Q: What does GW (G0W0 from r2SCAN) give for Be2GeSiAs4 (space group I-4)?
A: The computed band gap is 1.6 eV.

Q: What does HSE give for Rb2PaUTe4 (space group P2/m)?
A: The computed band gap is 0.0 eV.

Task: estimate the HISS result for Fe2ZnSn4 (space group R-3m) (remark: not the ground state).
Answer: computed band gap 0.0 eV

Q: What does HSEsol give for CoSi2N2S2 (space group C2/m) (2 GPa)?
A: The computed band gap is 2.1 eV.

Q: What does revTPSS give for PrScO3 (space group Pnma) (remark: 4f levels left out)?
A: The computed band gap is 4.5 eV.
Experiment gives it a band gap of 4.74 eV.

Q: What does r²SCAN give for Tl4CaCd3F12 (space group Im-3m)?
A: The computed band gap is 4.2 eV.

Q: What does HSE give for NaBeP (space group P6_3/mmc)?
A: The computed band gap is 2.2 eV.

Task: estimate the HSE result for ZrSn7O16 (space group Immm).
Answer: computed band gap 3.4 eV

Task: estimate the HSE result for C6H12N2O8 (space group P2_1/c).
Answer: computed band gap 5.6 eV

Q: What does HSE give for MgLa2SiO6 (space group I4/m) (biaxial ε∥ = -2.4%, (001) plane)?
A: The computed band gap is 4.5 eV.

Q: What does HSE give for MgHg3Se3Te (space group P3m1) (biaxial ε∥ = +3%, (11-20) plane)?
A: The computed band gap is 0.0 eV.

Task: estimate the r²SCAN result for Sc3Ti4N8 (space group C2/m).
Answer: computed band gap 0.0 eV